Computed values

crystal	symmetry	functional	result
orthorhombic Li₄CaSc₃	Cmmm	HSE06	unit cell volume 373.6 Å³; number of atoms in the cell 16
rhombohedral Cd₄ZnS₅	R3m	PET-MAD-S 1.6 (machine-learned potential)	unit cell volume (hexagonal axes) 725.1 Å³; number of formula units Z 3
orthorhombic CaPdAg	Imma	r²SCAN	unit cell volume (12 atoms) 241.7 Å³; volume per atom 20.14 Å³
rhombohedral Al₅NP₄	R3m	r²SCAN	unit cell volume (hexagonal axes, 30 atoms) 552.1 Å³
tetragonal ZnPbO₂	P4mm	rev-vdW-DF2	unit cell volume (Z = 1) 65.48 Å³
orthorhombic KNi₂Sb₂P₂	Immm	MACE-MPA-0 (machine-learned potential)	unit cell volume (14 atoms) 321.4 Å³
hexagonal cesium arsenide	P6₃cm	PBE0	unit cell volume (Z = 6) 1170 Å³
monoclinic C₁₀H₈I₂N₂Pt	C2/c	r2SCAN+D3(BJ)	unit cell volume 1177 Å³; number of formula units Z 4
cubic diplatinum silicide	Fm-3m	PBE	unit cell volume (Z = 4) 189.1 Å³; volume per atom 15.76 Å³
monoclinic ordered Sn₀.₅Si₀.₅O₂	P2	SevenNet-l3i5+D3(BJ) (machine-learned potential)	unit cell volume (18 atoms) 249.9 Å³
tetragonal copper(II) selenide	P4₂/mmc	PBEsol	unit cell volume (Z = 2) 83.38 Å³
monoclinic Co₂AlBi	P2₁	PBE	unit cell volume (Z = 2) 121.3 Å³
NbMo7	Im-3m	r2SCAN-L	unit cell volume (16 atoms) 256.9 Å³; volume per atom 16.06 Å³
HgNiF5	C2/c	r2SCAN+U	unit cell volume (Z = 4) 370.4 Å³
tetragonal Pd₉CoSn₂	P4/mmm	r²SCAN	unit cell volume (12 atoms) 186.1 Å³
RbLaCl4	R-3m	PBE+D3(BJ)	unit cell volume (hexagonal axes) 559.8 Å³; number of formula units Z 3
tetragonal AgGa₅S₈	P-4	r2SCAN+rVV10	unit cell volume (Z = 1) 294.4 Å³
trigonal Mg₆Ta₂SiC	P3m1	r²SCAN	unit cell volume (10 atoms) 188.1 Å³
SnP2Se3S3	R3	r2SCAN+rVV10	unit cell volume (hexagonal axes) 661.2 Å³; number of atoms in the cell 27
La4CO3	Cmmm	r²SCAN	unit cell volume 289.1 Å³; number of formula units Z 2
monoclinic Sr₂Ag₂Zn₃	C2/m	r²SCAN	unit cell volume (Z = 2) 346.4 Å³; volume per atom 24.74 Å³
tetragonal MgSnP	P4/nmm	PBEsol	unit cell volume (6 atoms) 133.6 Å³
orthorhombic Hf₂SiGe	Pmmm	PBEsol	unit cell volume 70.72 Å³; number of formula units Z 1; volume per atom 17.68 Å³
monoclinic Ca₂Al₃SnGe₄	Cm	PBEsol	unit cell volume (20 atoms) 444.1 Å³